{"compound": "Imm2 Cu2SnTe3(121) on C2/c SrGa4O7(100)", "method": "r2SCAN+rVV10 with HSE06 band edges", "remark": "this method failed a lab check: a barrier's change between two metals on one substrate", "n-type SBH [eV]": 1.63, "p-type SBH [eV]": 2.74}